DFT results

formula; space group; system; functional; remark; result
Cl6 Li2 Te1; P-31m; +4.5% axial strain in the [1-100] direction; DSH; -; computed band gap 4.5 eV
F1 Ga15 Ge25 Ti20; C2; non-spin-polarized; r²SCAN; -; formation energy -0.5 eV per atom
As2 Au1 Si4; C2/m; using the AuSi4P2 cell parameters; r²SCAN; -; density of states within about 0.2 eV of the Fermi level 0.241 states/eV per atom
Sr(NO3)2; Pa-3; -; r²SCAN; -; net magnetic moment 0.0 μB per atom
Cs2 F3 Mn1 O4 S1; P2_1/c; -; r²SCAN+U; without LO-TO splitting; highest zone-center phonon frequency 1229 cm⁻¹
Ca2 In1 Ni2; Immm; -; r²SCAN; -; "permittivity at 633 nm (ε1) -5.0; permittivity at 633 nm (ε2) 16"
Sc2InSe; R3m; -; MACE-MPA-0 (machine-learned potential); -; lowest optical phonon at the zone centre (negative if imaginary) 74.23 cm⁻¹
Cl6 Cr1 K4; P4/mnc; -; r²SCAN+U+rVV10; -; "largest spin moment within a sphere 3.44 μB; mean spin splitting in the top 1 eV of filled states 0.000 eV; mean spin splitting in the bottom 1 eV of empty states 0.00 eV; best other order less best altermagnet -0.2 meV per magnetic atom"
LiRuPdSi; F-43m; -; r²SCAN; -; formation energy -0.6 eV per atom
S2 Se1 Tl1 U1; Pmmn; -; r²SCAN+rVV10; -; "nearest neighbours (U–Se) 2.66 Å; nearest neighbours (U–S) 2.69 Å; nearest neighbours (Tl–Se) 3.05 Å"
Cd2 P4 Si1 Sn1; I-4; -; r²SCAN shifted to the HSE06 gap; -; "refractive index at long wavelengths 3.09; electronic permittivity 9.54; refractive index at 589 nm 3.66; birefringence at long wavelengths 0.004; birefringence at 589 nm 0.026; onset of direct absorption at 1 per μm 2.06 eV"
In1 S1; R-3m; -; r²SCAN + SOC; -; "valence spin splitting 0.00 meV; valence spin splitting coefficient α 0.00 eV Å; conduction spin splitting 0.00 meV; conduction spin splitting coefficient α 0.00 eV Å"
Al3 Sc2 Zn1; R-3m; -; r²SCAN; -; formation energy -0.5 eV per atom
F1 O4 P1 Sn1; C2/c; -; r²SCAN; -; "electron self-trapping energy 0.43 eV; depth of the self-trapped electron's level 2.10 eV; depth of the level of an electron self-trapped on Sn 2.10 eV"
Cl1 Cs1 Fe3 Na2 O14 P4; C2/c; -; r²SCAN+U; -; "electrons per atom (filled shells, Cs 5p) 6.0; band centre from the valence band top (filled shells, Cs 5p) -7.46 eV; electrons per atom (filled shells, Fe 3d) 6.2; band centre from the valence band top (filled shells, Fe 3d) -3.24 eV; electrons per atom (filled shells, P 3p) 1.1; band centre from the valence band top (filled shells, P 3p) -6.77 eV"
Tl2HgCd3Te5; Cm; -; r²SCAN+rVV10; -; "density 7.02 g/cm³; energy above competing phases 31 meV/atom; cohesive energy 2.37 eV/atom"